First-principles data

compound	symmetry	method	r2SCAN gap with the coupling [eV]
MoLaBO<sub>6</sub>	P2<sub>1</sub>	r2SCAN + SOC	4.03
SrUO<sub>8</sub>Se<sub>2</sub>	P-1	r2SCAN + SOC	2.02